First-principles data

HSE predicts that KInSn₂Se₆ (P1) has a theoretical minimum direct band gap of 2.18 eV. r²SCAN predicts that NaLi(N3)2 (P-4) has a theoretical minimum direct band gap of 4.93 eV. r²SCAN+U gives PbFe2O4 (Ama2) a theoretical minimum direct band gap of 3.32 eV. In the lab, Bi2Se3 (tetradymite, R-3m) shows a band gap of 0.27 eV (298 K). HSE gives orthorhombic bismuth triselenide a theoretical minimum direct band gap of 1.54 eV. r²SCANh predicts that BaZn2Ga2N4 (Cm) has a theoretical minimum direct band gap of 2.39 eV and a volumetric mass density of 6.59 g/cm^3. HSE predicts that CdSn₂Br₆ (C2/m) has a theoretical minimum direct band gap of 3.49 eV. HSE06+D3 predicts that UTeO6 (R-3) has a theoretical minimum direct band gap of 3.57 eV, a volumetric mass density of 6.93 g/cm^3 and a signed distance to the hull of all other phases (positive above) of 34 meV/atom. r²SCAN predicts that CeNH (F4̄3m) has a theoretical minimum direct band gap of 1.82 eV. HSEsol gives CuAl2PN4 (I-4) a theoretical minimum direct band gap of 4.31 eV, a volumetric mass density of 4.36 g/cm^3 and a signed distance to the hull of all other phases (positive above) of 10 meV/atom. HSE predicts that KSi₂N₃ (Cmc2₁) has a theoretical minimum direct band gap of 5.48 eV. r²SCAN gives Na₆OSBr₂ (Fm3̄m) a theoretical minimum direct band gap of 2.83 eV. HSE predicts that FePSe (P2₁/c) has a theoretical minimum direct band gap of 1.20 eV.